Calculated properties

When MgSn2PbO4 (space group I4mm, no. 107) is calculated with DFT (LDA), the volume of the unit cell is 272.2 Å³ and the number of formula units Z is 2.